First-principles data

Crystal; Space group; Theory; Theoretical excess of the optical onset over the energy gap [eV]; Direct absorption onset at α = 10 μm⁻¹ [eV]; Direct absorption coefficient at 589 nm [per μm]; Ideal solar conversion efficiency of a 0.5 micron thick PV cell without phonon-assisted absorption [%]
orthorhombic cesium potassium palladium telluride CsKPdTe2; Imm2; r2SCAN+rVV10 shifted to the HSE06 gap; 1.00; 2.27; 0.33; 8.8
FrRb2Ag3As2; R-3m; r2SCAN+rVV10 shifted to the HSE06 gap; 0.06; 2.38; 4.3; 24.9
triclinic C13H22SSi2; P-1; r2SCAN+rVV10 shifted to the HSE06 gap; 0.05; 2.96; 0.00; 4.7
orthorhombic rubidium copper tantalum selenide RbCu2TaSe4; Ama2; r2SCAN+rVV10 shifted to the HSE06 gap; 0.20; 3.11; 0.00; 7.2
2H-TaLiS2; -; r2SCAN shifted to the HSE06 gap; 1.01; 2.24; 0.00; 8.6
monoclinic gold iridium sulfide AuIrS2; P2/c; r2SCAN shifted to the HSE06 gap; 0.04; 2.16; 8.1; 30.1
rhombohedral GeP2Se6; R3; r2SCAN+rVV10 shifted to the HSE06 gap; 0.30; 1.68; 14; 25.0
rhombohedral thallium platinum sulfide TlPt2S3; R-3m; r2SCAN+rVV10 shifted to the HSE06 gap; 0.08; 1.99; 32; 29.0